Calculated properties

Within r2SCAN, of the electrons alone, at long wavelengths, KAu2P (P4/nmm) is found to have a double refraction of 1.995 and a refractive index (RI) of 3.574.

When In1 P1 S4 (I-4) is measured, the refractive index is 2.4159 (at 643.8 nm, along c). Within r2SCAN, of the electrons alone, at long wavelengths, In1 P1 S4 (#82) is found to have a double refraction of 0.057 and a refractive index (RI) of 2.306.